Calculated properties

Ca$_4$ZnSn$_2$ (R$\bar{3}$m, rhombohedral) / r2SCAN / formation energy per atom -0.63 eV/atom
HgIn$_4$As$_4$Se (R3m, rhombohedral) / r2SCAN / formation energy per atom -0.37 eV/atom
CoPd$_2$Pt$_5$ (I4/mmm, tetragonal) / r2SCAN / formation energy per atom -0.10 eV/atom
BaScSiF (P4/nmm, tetragonal) / r2SCAN / formation energy per atom -1.95 eV/atom
CaIr2In9 (P6/mmm) / r2SCAN / formation energy per atom -0.29 eV/atom
Hf$_3$TeSe$_2$ (P$\bar{6}$2m, hexagonal) / r²SCAN+rVV10 / formation energy per atom -1.16 eV/atom
Y$_2$PdGe$_3$ (P6/mmm, hexagonal) / r2SCAN / formation energy per atom -0.88 eV/atom
Rb$_3$LiPu$_2$S$_6$ (C2/m, monoclinic) / r²SCAN+rVV10 / formation energy per atom -1.69 eV/atom
In$_3$TeIS (P3m1, trigonal) / HSE06 (remark: doubtful: it includes the strain energy of another functional's geometry) / formation energy per atom -0.36 eV/atom
Zr$_4$Al$_2$S (C2/m, monoclinic) / r2SCAN / formation energy per atom -0.83 eV/atom
MgHg$_2$ (P4/nmm, tetragonal) / r2SCAN / formation energy per atom -0.10 eV/atom; vs experiment: MgHg2 (I4/mmm): formation enthalpy = -60.5 kJ/mol (298 K, Knudsen effusion mass spectrometry)
Ca2PbMgBr8 (P2/m) / r²SCAN+rVV10 / formation energy per atom -1.80 eV/atom
CaTiSiO5 (C2/c) / r2SCAN / formation energy per atom -3.32 eV/atom; vs experiment: CaTiSiO5 (sphene): formation enthalpy = -3.364 eV/atom (298.15 K)
Au$_2$AgSn (I$\bar{4}$m2, tetragonal) / r2SCAN / formation energy per atom -0.02 eV/atom
CaNi$_2$GeAs (I4mm, tetragonal) / r2SCAN / formation energy per atom -0.66 eV/atom
BaAu2Zn5 (Immm) / r2SCAN / formation energy per atom -0.32 eV/atom
Li2Pd2Be (R-3m) / r2SCAN / formation energy per atom -0.38 eV/atom
SrAu$_6$In$_2$Al$_2$ (C2/m, monoclinic) / r2SCAN / formation energy per atom -0.45 eV/atom
Zr$_6$RuTeSe (P$\bar{6}$, hexagonal) / r2SCAN / formation energy per atom -0.74 eV/atom
SrMgC4 (Cmmm) / r2SCAN / formation energy per atom 0.08 eV/atom
Gd$_3$AlO$_6$ (Cmc2$_1$, orthorhombic) / r2SCAN / formation energy per atom -3.64 eV/atom
B$_5$N$_4$Sb (Imm2, orthorhombic) / PET-OMat-S (machine-learned potential) / formation energy per atom -0.28 eV/atom
Ra6Hf5TiO18 (C2/m) / r2SCAN / formation energy per atom -3.52 eV/atom
La$_2$Cu$_3$ (Cmce, orthorhombic) / r2SCAN / formation energy per atom -0.13 eV/atom